Computed values

r2SCAN+rVV10 gives Hg3In2Se5S (R3) an energy above the convex hull of 34 meV/atom, a cohesive energy per atom of 2.63 eV per atom, a theoretical density of 6.77 g/cm3 and a DFT+SOC formation energy of -0.444 eV per atom.
r2SCAN+rVV10 gives FrNa2AsS4 (I-42m) an energy above the convex hull of 30 meV/atom, a theoretical density of 3.44 g/cm3 and a DFT+SOC formation energy of -0.944 eV per atom.
DFT (r2SCAN) gives thallium metavanadate (TlVO3) (Pbcm) an energy above the convex hull of 2 meV/atom, a cohesive energy per atom of 5.16 eV per atom, a theoretical density of 6.05 g/cm3 and a DFT+SOC formation energy of -2.063 eV per atom. When it is measured, the density is 6.09 g/cm³ (290 K).
r2SCAN+rVV10 gives KCa2AcSe4 (P2/m) an energy above the convex hull of 55 meV/atom, a cohesive energy per atom of 4.66 eV per atom, a theoretical density of 4.72 g/cm3 and a DFT+SOC formation energy of -2.159 eV per atom.
DFT (r2SCAN) predicts that bismuth zirconate (Bi2Zr2O7) (P21) has an energy above the convex hull of 62 meV/atom, a cohesive energy per atom of 5.82 eV per atom, a theoretical density of 7.46 g/cm3 and a DFT+SOC formation energy of -2.475 eV per atom.
DFT (r2SCAN) gives RbGd2CuS4 (Cmcm) an energy above the convex hull of 0.0 meV/atom, a cohesive energy per atom of 4.95 eV per atom and a theoretical density of 5.13 g/cm3.
r2SCAN+rVV10 predicts that Rb2NpSnSe4 (P2/m) has an energy above the convex hull of 23 meV/atom, a cohesive energy per atom of 3.94 eV per atom, a theoretical density of 5.56 g/cm3 and a DFT+SOC formation energy of -1.324 eV per atom.
DFT (r2SCAN) predicts that ZnPdCl5 (C2/c) has an energy above the convex hull of 40 meV/atom, a cohesive energy per atom of 2.62 eV per atom and a theoretical density of 3.54 g/cm3.
DFT (r2SCAN) predicts that ordered Na2Cd0.5Zn0.5Si2O6 (C2) has an energy above the convex hull of 15 meV/atom, a cohesive energy per atom of 5.21 eV per atom and a theoretical density of 3.28 g/cm3.
r2SCAN+rVV10 gives Ag3SbSe2S2 (C2) an energy above the convex hull of 42 meV/atom, a cohesive energy per atom of 3.12 eV per atom, a theoretical density of 5.70 g/cm3 and a DFT+SOC formation energy of -0.137 eV per atom.
r2SCAN+rVV10 predicts that C12H13NO3S (P21) has an energy above the convex hull of 178 meV/atom, a cohesive energy per atom of 4.89 eV per atom and a theoretical density of 1.42 g/cm3.
DFT (r2SCAN) gives Ba3CrO6 (Cmc21) an energy above the convex hull of 18 meV/atom, a cohesive energy per atom of 5.30 eV per atom and a theoretical density of 4.61 g/cm3.
DFT (r2SCAN) gives ordered K0.25Na0.75PaO3 (Im-3) an energy above the convex hull of 7 meV/atom, a cohesive energy per atom of 6.51 eV per atom, a theoretical density of 6.79 g/cm3 and a DFT+SOC formation energy of -3.345 eV per atom.
r2SCAN+U gives zinc manganite (ZnMn2O4) (I41/amd) an energy above the convex hull of 0.0 meV/atom and a theoretical density of 5.24 g/cm3. When ZnMn2O4 (I41/amd) is measured, the density is 5.18 g/cm³ (hetaerolite, tetragonal, specific gravity of mineral).
r2SCAN+rVV10 gives C11H10AuCl4N (P-1) an energy above the convex hull of 164 meV/atom, a cohesive energy per atom of 4.69 eV per atom, a theoretical density of 2.52 g/cm3 and a DFT+SOC formation energy of -0.174 eV per atom.
DFT (r2SCAN) predicts that Fr6BaF8 (Fm-3m) has an energy above the convex hull of 32 meV/atom, a theoretical density of 5.84 g/cm3 and a DFT+SOC formation energy of -3.015 eV per atom.
DFT (r2SCAN) gives K2Zn5As4 (Cmcm) an energy above the convex hull of 2 meV/atom, a cohesive energy per atom of 2.32 eV per atom and a theoretical density of 4.96 g/cm3.
r2SCAN+rVV10 gives Ag2OsCl4F2 (C2/m) an energy above the convex hull of 74 meV/atom, a cohesive energy per atom of 3.39 eV per atom, a theoretical density of 4.77 g/cm3 and a DFT+SOC formation energy of -0.952 eV per atom.
r2SCAN+U gives Pb2Mn(BO3)2 (C2/m) an energy above the convex hull of 24 meV/atom, a theoretical density of 7.20 g/cm3 and a DFT+SOC formation energy of -2.028 eV per atom.
DFT (r2SCAN) predicts that BaGa4O7 (C2/c) has an energy above the convex hull of 23 meV/atom, a cohesive energy per atom of 5.07 eV per atom and a theoretical density of 4.87 g/cm3.
r2SCAN+U gives Sr2LaFe3O9 (P-3m1) an energy above the convex hull of 2 meV/atom and a theoretical density of 5.96 g/cm3.
r2SCAN+rVV10 predicts that K4Tl2S5 (P-1) has an energy above the convex hull of 4 meV/atom, a cohesive energy per atom of 3.12 eV per atom, a theoretical density of 3.74 g/cm3 and a DFT+SOC formation energy of -0.959 eV per atom.
DFT (r2SCAN) predicts that Mg2HfO4 (C2/m) has an energy above the convex hull of 90 meV/atom, a cohesive energy per atom of 6.26 eV per atom, a theoretical density of 5.42 g/cm3 and a DFT+SOC formation energy of -3.237 eV per atom.
r2SCAN+rVV10 predicts that ordered TlSn0.5Ge0.5Br3 (P21/c) has an energy above the convex hull of 26 meV/atom, a cohesive energy per atom of 2.91 eV per atom, a theoretical density of 5.58 g/cm3 and a DFT+SOC formation energy of -0.758 eV per atom.
r2SCAN+rVV10 predicts that Rb2YNpS4 (P2/m) has an energy above the convex hull of 3 meV/atom, a cohesive energy per atom of 4.95 eV per atom, a theoretical density of 4.66 g/cm3 and a DFT+SOC formation energy of -2.026 eV per atom.
r2SCAN+U predicts that K17Fe5O16 (Cm) has an energy above the convex hull of 0.0 meV/atom and a theoretical density of 2.84 g/cm3.
DFT (r2SCAN) gives AgSeO4 (Pnma) an energy above the convex hull of 20 meV/atom, a cohesive energy per atom of 3.27 eV per atom and a theoretical density of 4.69 g/cm3.
DFT (r2SCAN) predicts that Rb3La2YO6 (C2/m) has an energy above the convex hull of 8 meV/atom, a cohesive energy per atom of 5.47 eV per atom and a theoretical density of 5.28 g/cm3.
DFT (r2SCAN) gives NaGaTa(PO4)3 (R3c) an energy above the convex hull of 2 meV/atom, a cohesive energy per atom of 5.67 eV per atom, a theoretical density of 3.99 g/cm3 and a DFT+SOC formation energy of -2.547 eV per atom.
r2SCAN+rVV10 gives BaSrZnAs2 (Cmc21) an energy above the convex hull of 0.0 meV/atom, a cohesive energy per atom of 3.56 eV per atom and a theoretical density of 5.15 g/cm3.
r2SCAN+U+rVV10 gives Tl2MnCl5 (Cm) an energy above the convex hull of 81 meV/atom, a theoretical density of 4.69 g/cm3 and a DFT+SOC formation energy of -1.164 eV per atom.
r2SCAN+rVV10 gives K2Cr2GeSe6 (C2/m) an energy above the convex hull of 39 meV/atom, a cohesive energy per atom of 3.60 eV per atom and a theoretical density of 4.42 g/cm3.